When Sr2OIBr (Ima2) (-0.75% biaxial strain parallel to (100)) is calculated with r²SCAN, the longest distance from Br to its first shell of neighbours is 3.169 Å.

When C10H6Br2AgI4N2 (P-1) is calculated with r2SCAN+D3(BJ), the longest distance from Br to its first shell of neighbours is 2.615 Å.